Task: estimate the crystal optics for second-harmonic generation (r²SCAN's bands, shifted to HSE06's gap) result for monoclinic RbMoO$_3$F (Cm) (wavelength: 1064).
Answer: optical birefringence at 1064 nm 0.309 and shortest phase-matching SHG output wavelength 369 nm